Calculations on Cu3 Ni1 Sc4(110) [P4/mmm] (6.7 Å thick film) with HISS yield a workfunction of 3.5 eV.
With r²SCAN, we obtain for Ga1 La4 Pd3(011) [Pmm2] (La termination above Pd, Pd, La and La) a workfunction of 3.2 eV.
Calculations on the (101) surface of V6Ga2C [I4/mmm] (13.2 Å film) with LDA yield a workfunction of 4.6 eV.
With TM, we obtain for Ge2 Pt1(311) [Fm-3m] (9.0 Å thick film) a workfunction of 4.7 eV.
With r²SCAN, we obtain for beta-PtO<sub>2</sub>(100) [Pnnm] (O termination above Pt) a workfunction of 7.2 eV.
Calculations on Al1 Nb4 Pt1 Ta2(201) [Pmmm] with r²SCAN yield a workfunction of 4.2 eV.
With HISS, we obtain for a (010) film of YPt2In (about 9 Å thick (on the ordered crystal's own axes), with Al for the outermost In) a workfunction of 3.8 eV.
Calculations on ZrSi2-type TiGe<sub>2</sub>(131) with r²SCAN yield a workfunction of 4.5 eV.
Calculations on pyrite-type PtBi<sub>2</sub>(210) [Pa-3] with r²SCAN yield a workfunction of 4.3 eV.
With r²SCAN, we obtain for the (100) surface of Y2RhSn [P21/m] (11.6 Å film) a workfunction of 3.8 eV.
Calculations on Pd3 Sb2(010) [Ibam] (16.3 Å thick film) with HSE yield a workfunction of 4.6 eV.
Calculations on C5 Hf1 Zr4(110) [I4/mmm] (7.0 Å thick film) with HISS yield a workfunction of 3.8 eV.